Calculated properties

According to r2SCAN, monoclinic La2Sc4Sb2S [Cm] has a cell volume of 475.7 Å³ and a number of atoms in the cell of 18. At the PBEsol level, rhombohedral Ir3CuAl3 [R3m] shows a cell volume (hexagonal axes, 21 atoms) of 293.9 Å³. At the Stillinger-Weber (force field) level, tetragonal Cd5S3Se2 [I-4m2] shows a cell volume of 519.0 Å³ and a number of formula units Z of 2. At the LDA level, periclase (magnesium oxide) shows a cell volume of 72.17 Å³ and a number of atoms in the cell of 8.